Simulation summary

K2CdSiTe2Se2 in Fmm2, #42; r2SCANh; E_f: -0.9 eV per atom
MgAgZn2 in I-4m2, #119; DFT (r2SCAN); small-sphere absorption in water over the 400–700 nm range: 9.2 μm²/μm³; small-sphere absorption in water over the 700–1350 nm range: 2.3 μm²/μm³
ErO(SeH) in P4/nmm, #129; r2SCAN+rVV10; E_f: -2.2 eV per atom
Cs3P2 in C2/c; r2SCAN+rVV10; smallest phosphorus–phosphorus separation d_min: 2.15 angstrom; first-neighbor distance r(Cs–P): 3.51 angstrom
orthorhombic yttrium tungstate in Pbcn, #60, (010) facet, outermost layer 2 O, subsurface 2 O, W and 2 W, from the bulk band edges; hybrid DFT (HSE06); surface electron affinity (EA): 4.7 eV
Sr5CaS6 in C2/m, at 600 K; r2SCAN+rVV10; κL along a in a single 100 nm grain: 2.5 W m-1 K-1; intragrain lattice thermal conductivity along b for a grain size of 100 nm: 2.4 W m-1 K-1; lattice thermal conductivity along the c axis within a single 100 nm grain: 2.5 W m-1 K-1
Rb2PuSbTe4 in P2/m, #10; r2SCAN+rVV10; first-neighbor distance r(Sb–Te): 3.11 angstrom; first-neighbor distance r(Pu–Te): 3.15 angstrom; first-neighbor distance r(Rb–Te): 3.62 angstrom
Ti3Cr2Tc2 in R-3m, #166, (10-17) facet; DFT (r2SCAN); γ_surf: 2.5 J m⁻²
Rb6BaCl8 in Fm-3m, #225; r2SCAN+rVV10; E_hull: 43 meV/atom; atomisation energy per atom: 3.57 eV per atom; theoretical density: 2.73 g/cm³
HoIn3 in Pm-3m, #221; DFT (r2SCAN); one-dimensional rms displacement of Ho atoms at 0 K: 0.035 angstrom; one-dimensional rms displacement of In atoms at 0 K: 0.041 angstrom
Mg2TiPb in C2/m, #12; DFT (r2SCAN); DOS near EF (about ±0.4 eV): 0.629 states/eV per atom
Mg2ZnF6 in Pnnm, #58; DFT (r2SCAN); K0: 109 GPa
Y7Fe2Te2 in Imm2; DFT (r2SCAN); density of states at the Fermi energy including spin-orbit interaction: 0.34 per eV per atom
NbSiP in Pnma, #62; DFT (r2SCAN); net magnetic moment μ: 0.0 Bohr magnetons per atom
V3Cr3Sn2 in R32, #155; DFT (r2SCAN); average volume per atom: 16 Å³ per atom
Cs4HfSe4 in I-42m, #121; r2SCAN+rVV10; E_hull: 29 meV/atom; atomisation energy per atom: 3.82 eV per atom; theoretical density: 4.54 g/cm³; spin-orbit-corrected formation energy per atom: -1.527 eV per atom